DFT results

DFT (LDA) run on PdSbSe (P213) finished: net magnetic moment μ = 0.0 μ_B/atom
DFT-r2SCAN run on Ti₆CN (#163) finished: Fermi-level density of states = 0.75 per eV per atom
DFT-r2SCAN run on MnCo₃Zn (#63) finished: Mn 3d partial density of states at the Fermi level per eV per Mn atom = 0.34, Co 3d partial density of states at the Fermi level per eV per Co atom = 0.77, Zn 3d partial density of states at the Fermi level per eV per Zn atom = 0.029
r2SCAN+rVV10 run on Y6RhTe2 (Pnma) finished: electron occupation of the 4d subshell per yttrium atom = 2.1, DOS-weighted average of E − E_F over occupied Y 4d states = -1.69 eV, electron occupation of the 4d subshell per rhodium atom = 8.4, DOS-weighted average of E − E_F over occupied Rh 4d states = -2.53 eV, electron occupation of the 5s subshell per tellurium atom = 1.6, DOS-weighted average of E − E_F over occupied Te 5s states = -12.41 eV
r2SCAN+rVV10 and r2SCAN run on PtGeSeS₂ (#12) finished: electron–LO-phonon coupling constant α_e = 0.205, polaron binding energy for electrons = 7.1 meV, polaronic electron mass = 0.43 mₑ, α_h = 0.300, hole-polaron binding energy E_b = 11 meV, polaron-renormalised hole mass = 0.91 mₑ
DFT-r2SCAN run on CaYCuAg (F-43m) finished: theoretical band gap E_g = 0.0 eV
r2SCAN+U run on Mn2O(PO4) (C2/c) finished: net magnetic moment μ = 0.0 μ_B/atom
DFT-r2SCAN run on Hf₆Fe₁₆Ga₇ (#139) finished: rigidity modulus = 50 GPa, Young modulus = 134 GPa
vdW-DF-C09 run on Mg₂CdZnSe₃S (#8) finished: harmonic mean of the directional hole effective masses = 0.477 mₑ, ΔE_mix vs. Cm Mg₂CdZnSe₄ and Cm Mg₂CdZnS₄ = -3.457 meV atom⁻¹
r2SCAN+rVV10 with HSE06 band edges run on anti-CdCl2-type Cs₂O (#166), thulium-for-cesium substitution (Tm(Cs)) (remark: further charges may be stable) finished: zero-phonon line for electron capture in charge state +2 = 1.35 eV, relaxation energy E_rel (electron capture, initial charge +2) = 0.51 eV, average phonon energy for electron capture in charge state +2 = 38 meV, classical barrier for nonradiative electron capture in the +2 charge state = 0.36 eV, vertical emission energy for radiative electron capture by the +2 state = 0.85 eV, free-to-bound emission linewidth at 300 K (electron capture in charge state +2) = 0.41 eV
DFT (LDA) run on GaAl₂BAs₄ (#160) finished: cell volume per atom = 20 Å³/atom
r2SCAN with HSE06 band edges run on A-type Dy₂O₃, calcium-for-dysprosium substitution (Ca(Dy)) (remark: 4f levels left out) finished: (1−/0) defect level above the top of the valence band = 0.75 eV, (1−/0) defect level below the bottom of the conduction band = 5.00 eV
DFT-r2SCAN run on La2Zn (I4/mmm) finished: ρλ along the worst axis = 22.2 ×10⁻¹⁶ Ω m², spin polarisation of the current = 5 %
r2SCAN with HSE06 band edges run on B-Ta₂O₅, titanium in an interstitial position (Tiᵢ) finished: free-to-bound emission linewidth at 300 K (hole capture in charge state +3) = 0.65 eV
HSE06 with spin–orbit coupling run on ilmenite-type MgGeO3 (R-3), holes finished: thermopower at 600 K for a doping level of 1e+18 cm⁻³ = 847 μV/K, thermopower at 600 K for a doping level of 1e+19 cm⁻³ = 649 μV/K, thermopower at 600 K for a doping level of 1e+20 cm⁻³ = 451 μV/K, thermopower at 600 K for a doping level of 1e+21 cm⁻³ = 257 μV/K
DFT-r2SCAN run on YSn₃ (#38) finished: average QTAIM charge of Y = 1.53 e, average QTAIM charge of Sn = -0.51 e
r2SCAN+rVV10 run on C11H12N2O3S (P-1) finished: average QTAIM charge of C = 0.37 e, average QTAIM charge of H = 0.18 e, average QTAIM charge of O = -1.23 e, average QTAIM charge of N = -1.30 e, average QTAIM charge of S = -0.04 e
r2SCAN with HSE06's shift run on a-Se₄₅Ga₂₈Ge₂₂Sb₅ (remark: a learned potential made the glass) finished: optical constant n at 1550 nm = 3.601
DFT-HSE06 run on K₂S₂O₅ (#11), -2.25% equibiaxial strain in (001), other strain components zero finished: lowest q = 0 optical phonon frequency ν_opt (minus sign if imaginary) = 55.44 cm⁻¹
DFT-r2SCAN run on NaAg₂AcF₈ (#97) finished: E_f = -2.7 eV per atom
DFT-r2SCAN run on HfAu₄Al₃ (#166) finished: cell volume per atom = 17 Å³/atom
r2SCAN with spin–orbit coupling run on K₄TlCl₅ (#87) finished: valence-band spin-splitting energy = 0.00 meV, valence-band spin-splitting constant = 0.00 eV Å, conduction band spin-splitting energy = 0.00 meV, conduction-band spin-splitting coefficient α = 0.00 eV Å
DFT-r2SCAN run on Fe₁₃Zn₃ (#38) finished: E_f = 0.0 eV per atom
DFT (LDA) run on Hf₂Zr₂C (#164) finished: cell volume per atom = 18 Å³/atom